Calculated properties

monoclinic Pt3Si | revTPSS | total spin moment: 0.00 μB per formula unit
Th2CCl2 (P-3m1) | r²SCAN+rVV10 | net magnetic moment: 0.00 μB/formula unit
Li2VO2N (C2/c) | r²SCAN+rVV10 | total magnetic moment per formula unit: 0.00 μB
Ba2EuS7 (C2) | r²SCAN (remark: the magnetic order is undecided) | total magnetic moment per formula unit: 7.0 μB
PbLuMn2Te8 (P3m1) | r²SCAN+rVV10 (remark: the magnetic order is undecided) | total magnetic moment: 0.00 μB/formula unit
Fe2Pt3Al (C2/m) | r²SCAN | magnetic moment: 6.95 μB/formula unit
Ni2MnIn (Fm-3m) | PBEsol | magnetic moment: 4.11 μB per formula unit
Fe3RuCo2Ni2 (Fmm2) | HISS (remark: another spin order may be lower) | magnetic moment: 15.97 μB per formula unit
Co3AsP (P21/m) | r²SCAN+rVV10 | total magnetization per formula unit: 0.16 μB
Ba2MnVO6 (P4/mmm) | AM05+U (remark: another spin order may be lower) | magnetic moment per formula unit: 4.00 μB
ZnIn2Te4 (R3m) | r²SCAN+rVV10 | net magnetic moment: 0.00 μB per formula unit
TiPd3Zn2 (P4/mmm) | BEEF-vdW | magnetic moment per formula unit: 0.58 μB